{"compound": "(100)-oriented Hf3Be2C4 surface", "space_group": "C2/c", "method": "r2SCAN", "surface energy [J/m2]": 1.59}
{"compound": "Tl2BeSnF6", "space_group": "P1", "method": "r2SCAN", "electrons per atom (filled shells, Tl 6s)": 1.8, "band centre from the valence band top (filled shells, Tl 6s) [eV]": -2.83, "electrons per atom (filled shells, Tl 6p)": 0.5, "band centre from the valence band top (filled shells, Tl 6p) [eV]": -3.35, "electrons per atom (filled shells, Sn 5s)": 1.5, "band centre from the valence band top (filled shells, Sn 5s) [eV]": -3.19}
{"compound": "3C-SiC(100)/MgY interface", "method": "r2SCAN", "interface energy [J/m²]": 1.11}
{"compound": "CuNi2O4", "space_group": "Fd-3m", "system": "double counting: fixed, bands: r2scan, kelvin: 600", "method": "r²SCAN+DMFT at 600 K with a fixed double counting", "resistivity's change with a tenth of the assumed scattering rate [%]": 42, "paramagnet's electronic thermal conductivity at 600 K by DMFT [W/(m K)]": 6.4}
{"compound": "BaH4I2O10·2H2O", "space_group": "C2/c", "method": "r2SCAN", "bulk modulus [GPa]": 43}
{"compound": "ordered Zr0.25Ti1.75O", "space_group": "P3m1", "method": "SevenNet-l3i5 (machine-learned potential)", "energy of formation [eV/atom]": -1.82}
{"compound": "ZrAl2Ga", "space_group": "I4/mmm", "method": "r2SCAN", "volume [Å³/atom]": 17.5}
{"compound": "Y6NiBr10", "space_group": "P-1", "method": "r²SCAN+rVV10 shifted to the HSE06 gap", "refractive index at 589 nm (at 45° from c)": 1.57, "refractive index at 589 nm (at 42° from a)": 1.79, "refractive index at 589 nm (at 30° from b)": 1.75}